First-principles data

crystal, space group, method, remark, result
S4SeSn4Te3, "Pm, #6", r2SCAN+D3(BJ), -, unit-cell volume 342.0 Å³; number of atoms in the cell 12
BaSr2AlO4F, I4/mcm, SevenNet-l3i5 (machine-learned potential), -, unit-cell volume 551.2 Å³; number of atoms in the cell 36; volume per atom 15.31 Å³
bismuth ruthenium oxide Bi2RuO7, "P1, #1", r2SCAN+rVV10, -, unit-cell volume 1078 Å³; number of atoms in the cell 80
Sm6BiO12, R-3, r2SCAN+rVV10, -, "unit-cell volume (hexagonal axes, Z = 3) 844.7 Å³; volume per atom 14.82 Å³"
AcPd2Sn2, Fddd, r²SCAN, -, unit-cell volume 981.6 Å³; number of formula units Z 8
ordered AlSe0.5S0.5, "Pmn2_1, #31", GGA-PBE, doubtful, unit-cell volume 204.5 Å³; number of atoms in the cell 8
Bi3NaO12Sr3W, "P1, #1", r²SCAN, -, unit-cell volume (Z = 1) 302.8 Å³
palladium indium tin antimonide Pd6In2SnSb, "P-6m2, #187", SevenNet-0 (machine-learned potential), -, unit-cell volume 193.6 Å³; number of atoms in the cell 10; volume per atom 19.36 Å³
S5TeZn6, "P3m1, #156", PBEsol+U, -, unit-cell volume (12 atoms) 248.1 Å³
K2PdSiTe4, "I4/mcm, #140", r2SCAN+rVV10, -, unit-cell volume (32 atoms) 1003 Å³
V-Ru-Ni-Au compound VRuNiAu, "Pmmm, #47", r²SCAN, doubtful, unit-cell volume 54.44 Å³; number of formula units Z 1
Y-Cu-In compound YCu4In, "F-43m, #216", r²SCAN, -, unit-cell volume (Z = 4) 369.8 Å³
Ag16B8BiGa7S32, "I-4, #82", r2SCANh, -, unit-cell volume (128 atoms) 2446 Å³
strontium arsenide Sr2As, "I4/mmm, #139", PET-OMat-S (machine-learned potential), -, unit-cell volume 403.0 Å³; number of formula units Z 4; volume per atom 33.59 Å³
orthorhombic BiO4Ta, -, r2SCAN+D4, -, unit-cell volume (Z = 4) 330.0 Å³; volume per atom 13.75 Å³
ruthenium cobalt nickel silicide RuCo2NiSi8, "C2/m, #12", GFN1-xTB (tight binding), -, unit-cell volume 349.6 Å³; number of formula units Z 2